{"compound": "ordered AlAs₀.₇₅Sb₀.₂₅", "space_group": "Pmm2", "system": "1.5 GPa", "method": "DFT-PBEsol", "volume [Å³ per atom]": 24}
{"compound": "AlMnSi", "space_group": "I4mm", "method": "DFT (r2SCAN)", "formation energy from the elements [eV per atom]": -0.3}
{"compound": "Ca₂AsBr", "space_group": "R3̄m", "system": "(0001) facet", "method": "r2SCAN+rVV10", "VBM depth below vacuum [eV]": 4.5}
{"compound": "indium(II) selenide", "space_group": "Pnnm", "system": "(010) facet, Se termination above In", "method": "r2SCAN+rVV10", "isotropic surface stress f (tensile positive) [N/m]": 0.8}
{"compound": "ordered Ag₂In₀.₅Ga₀.₅", "space_group": "Cmcm", "system": "biaxially strained by -1% in the (100) plane", "method": "DFT-PBEsol", "calculated band gap [eV]": 0.0}
{"compound": "anatase titanium(IV) oxide", "system": "N at the O position", "method": "hybrid DFT (HSE06)", "remark": "the host may rearrange around N_O(+7); N_O(+7) may not be converged", "metastable transition level (+7/+6) above E_v [eV]": 1.90, "metastable transition level (+7/+6) below E_c [eV]": 1.74}
{"compound": "CuTmTe₂", "space_group": "P3m1", "method": "r2SCAN+rVV10", "volume [Å³ per atom]": 27}
{"compound": "In₄Rh₄Y₃", "space_group": "Immm", "method": "DFT (r2SCAN)", "Rh–In nearest-neighbor distance [angstrom]": 2.64, "Y–Rh nearest-neighbor distance [angstrom]": 2.97}
{"compound": "PbCd₂Se₂Te", "space_group": "P3m1", "system": "cell parameters taken from Cd₂HgSe₂Te", "method": "HSEsol", "calculated band gap [eV]": 1.1}
{"compound": "Ni₅PdFe₂", "space_group": "Pbam", "system": "biaxially strained by +0.5% in the (001) plane", "method": "EAM (force field)", "E_strain [meV per atom]": 0.228, "average in-plane normal stress (+ tensile, − compressive) [GPa]": 0.606}
{"compound": "BaGeSi", "space_group": "Pmmm", "method": "DFT (r2SCAN)", "DOS at E_F [per eV per atom]": 0.35}
{"compound": "WAl₂O₆", "space_group": "P4₂/mnm", "system": "holes", "method": "r2SCAN + SOC", "peak thermoelectric power factor per relaxation time at 300 K [×10¹⁰ W/(m K² s)]": 5.5, "peak thermoelectric power factor per relaxation time at 600 K [×10¹⁰ W/(m K² s)]": 15, "peak thermoelectric power factor per relaxation time at 900 K [×10¹⁰ W/(m K² s)]": 25}
{"compound": "amorphous C85Si9N6 at 3.176 g/cm³", "method": "r2SCAN+rVV10", "remark": "a learned potential made the glass; the glass is under strong stress", "constant-volume specific heat (harmonic approximation, 100 K) [J/(g K)]": 0.0814, "constant-volume specific heat (harmonic approximation, 150 K) [J/(g K)]": 0.206, "constant-volume specific heat (harmonic approximation, 200 K) [J/(g K)]": 0.357, "constant-volume specific heat (harmonic approximation, 250 K) [J/(g K)]": 0.516, "constant-volume specific heat (harmonic approximation, 300 K) [J/(g K)]": 0.670, "constant-volume specific heat (harmonic approximation, 400 K) [J/(g K)]": 0.939}
{"compound": "YAcAs₂O₈", "space_group": "I4̄", "method": "hybrid DFT (HSE06)", "calculated E_g^dir [eV]": 5.87, "calculated fundamental gap including spin–orbit effects [eV]": 5.79, "calculated minimum direct band gap with spin-orbit coupling [eV]": 5.79}
{"compound": "Ba3Si2", "space_group": "P43212", "method": "DFT (r2SCAN)", "effective mass of electrons in the (001) plane [mₑ]": 2.1, "electron effective mass m_e* along the c direction [mₑ]": 1.9}
{"compound": "BiAgEu", "space_group": "P6₃/mmc", "method": "r2SCAN+rVV10", "magnetization M [μ_B/atom]": 2.3}